Computed values

HSE06 with spin–orbit coupling run on FPtS₄ (space group P-1), p-type conduction finished: peak relaxation-time-normalized power factor at 300 K = 9.2 ×10¹⁰ W/(m K² s), peak relaxation-time-normalized power factor at 600 K = 19 ×10¹⁰ W/(m K² s), peak relaxation-time-normalized power factor at 900 K = 25 ×10¹⁰ W/(m K² s)
HSE06 with spin–orbit coupling run on KBe2B3O7 (space group C2/c), holes finished: peak relaxation-time-normalized power factor at 300 K = 13 ×10¹⁰ W/(m K² s), peak relaxation-time-normalized power factor at 600 K = 20 ×10¹⁰ W/(m K² s), peak relaxation-time-normalized power factor at 900 K = 22 ×10¹⁰ W/(m K² s)
HSE06 with spin–orbit coupling run on SrCuTaS4 (space group P21/m), holes finished: peak relaxation-time-normalized power factor at 300 K = 11 ×10¹⁰ W/(m K² s), peak relaxation-time-normalized power factor at 600 K = 30 ×10¹⁰ W/(m K² s), peak relaxation-time-normalized power factor at 900 K = 41 ×10¹⁰ W/(m K² s)
r2SCAN with spin–orbit coupling run on PON (phosphorus oxynitride) (space group Cc), p-type conduction finished: peak relaxation-time-normalized power factor at 300 K = 11 ×10¹⁰ W/(m K² s), peak relaxation-time-normalized power factor at 600 K = 31 ×10¹⁰ W/(m K² s), peak relaxation-time-normalized power factor at 900 K = 47 ×10¹⁰ W/(m K² s)
HSE06 with spin–orbit coupling run on NaNbO₂ (space group P6₃/mmc), p-type conduction finished: peak relaxation-time-normalized power factor at 300 K = 3.8 ×10¹⁰ W/(m K² s), peak relaxation-time-normalized power factor at 600 K = 10 ×10¹⁰ W/(m K² s), peak relaxation-time-normalized power factor at 900 K = 18 ×10¹⁰ W/(m K² s)
HSE06 with spin–orbit coupling run on BH₁₀Li₄N₃ (space group I2₁3), CB electrons finished: peak relaxation-time-normalized power factor at 300 K = 3.2 ×10¹⁰ W/(m K² s), peak relaxation-time-normalized power factor at 600 K = 8.6 ×10¹⁰ W/(m K² s), peak relaxation-time-normalized power factor at 900 K = 14 ×10¹⁰ W/(m K² s)
r2SCAN with spin–orbit coupling run on AsCuK₂ (space group Cmcm), CB electrons finished: max. power factor/τ (Seebeck magnitude ≥ 100 μV/K, T = 300 K) = 3.6 ×10¹⁰ W/(m K² s), max. power factor/τ (Seebeck magnitude ≥ 100 μV/K, T = 600 K) = 12 ×10¹⁰ W/(m K² s), max. power factor/τ (Seebeck magnitude ≥ 100 μV/K, T = 900 K) = 32 ×10¹⁰ W/(m K² s)
HSE06 with spin–orbit coupling run on Y2Ge2O7 (space group C2/m), holes finished: peak relaxation-time-normalized power factor at 300 K = 12 ×10¹⁰ W/(m K² s), peak relaxation-time-normalized power factor at 600 K = 20 ×10¹⁰ W/(m K² s), peak relaxation-time-normalized power factor at 900 K = 22 ×10¹⁰ W/(m K² s)